Compound	Symmetry	Method	Remark	Magnetic moment per formula unit [μB]
Nb3GaC2	R3m	DFT (r2SCAN)	-	0.00
Fe$_2$MnPtNi$_4$	Pmm2	DFT (LDA)	another spin order may be lower	11.09
Cs$_2$Si$_2$O$_3$Se$_2$	P$\bar{4}$3m	hybrid DFT (HSE06)	-	0.00
RhVS4	P21/c	r2SCAN+rVV10	-	2.00
RhZr$_2$Te$_6$	R$\bar{3}$m	DFT (r2SCAN)	-	0.00
Hf$_{27}$Zr$_{26}$TaN$_{54}$	P$\bar{1}$	DFT (r2SCAN)	-	0.00
NiPtPd4Au2	I4/mmm	DFT (PBEsol)	another spin order may be lower	1.42
FeCo$_2$PtB$_2$	Fmm2	hybrid DFT (HSE06)	another spin order may be lower	6.15
L12-ordered CrPt$_3$	-	optB88-vdW	-	2.7
MnFeCo$_2$Pt$_6$	P2$_1$/m	DFT (r2SCAN)	not the ground state	13.32
RhCoHgGa	F-43m	SOGGA	-	0.22
MnFe$_5$Ga$_2$	I4/mmm	PBEsol+SOC	another spin order may be lower	11.33
KTl	Pm$\bar{3}$m	DFT (r2SCAN)	-	0.00
Li$_5$Ni$_2$H$_{13}$	P4/m	DFT (r2SCAN)	-	0.00
MoFe4	Fmmm	DFT (LDA)	another spin order may be lower	8.46
Sc$_{10}$Ge$_3$Te$_3$	P$\bar{6}$2m	DFT (r2SCAN)	-	3.15
marcasite-type FeSe2	Pnnm	DFT (r2SCAN)	-	0.00
Li$_6$Y$_3$Si$_5$	Immm	DFT (PBE)	-	0.00
trigonal HfMo$_2$O$_8$	P$\bar{3}$m1	hybrid DFT (HSE06)	-	0.00
KCr$_3$Se$_3$	P6$_3$/m	DFT (PBE)	-	0.00
rutile VO$_2$	-	TPSS	-	1.00
Sr$_3$CuSbTe$_2$	P6$_3$/mmc	r2SCAN+rVV10	-	0.00
Ti$_3$WC$_4$	C2/m	DFT (PBEsol)	-	0.00
ScAl	P4	DFT (r2SCAN)	the magnetic order is undecided	0.1
Ir3Co13	Cmm2	BEEF-vdW	another spin order may be lower	21.11
ScInS2Cl2	Pmm2	r2SCAN+rVV10	-	0.00
YCo$_4$Ni	Cmmm	DFT (PBE)	another spin order may be lower	5.84
CoPtCu10	C2/m	DFT (LDA)	another spin order may be lower	1.08
Na$_3$GaS$_3$	P2$_1$/c	hybrid DFT (HSE06)	-	0.00
CsNd3Te4	P63/mmc	r2SCAN+rVV10	4f moments left out	0.00
Cs$_3$AcCl$_6$	R$\bar{3}$c	DFT (PBE)	-	0.00
CsSn$_2$Cl$_5$	I4/mcm	DFT (PBE)	-	0.00